Compound  Symmetry  Method  Result
monoclinic NiCa2Sr  C2/m, no. 12  r2SCAN meta-GGA  cell volume V (Z = 4) 543.0 Å³; volume per atom 33.94 Å³
HfZr3Ge2N2  P3m1  mBEEF  cell volume V 123.5 Å³; number of formula units Z 1; volume per atom 15.44 Å³
MgHg4Zn2Se7  Imm2  SG4  cell volume V 743.3 Å³; number of atoms in the cell 28; volume per atom 26.55 Å³
β-molybdenum disilicide  P6422, no. 181  r2SCAN meta-GGA  cell volume V 120.2 Å³; number of formula units Z 3